DFT results

Compound & Space group & Case & Theory & Remark & Result \\
\hline
monoclinic HfO2 & - & pair made of a Sc-for-Hf substitution and a Ti-for-Hf substitution & PBE0 & the host may rearrange around Sc_Hf(+1) & pairing energy for Sc_Hf⁺ + Ti_Hf⁺ → (Sc_Hf-Ti_Hf)²⁺ (positive = bound) 0.02 eV \\
alpha-Al2O3 & R-3c, rhombohedral & pair made of a Mg-for-Al substitution and a Mg-for-Al substitution & DFT-HSE06 & the host may rearrange around Mg_Al–Mg_Al(+2) & pairing energy for Mg_Al⁺ + Mg_Al⁺ → (Mg_Al-Mg_Al)²⁺ (positive = bound) -0.06 eV \\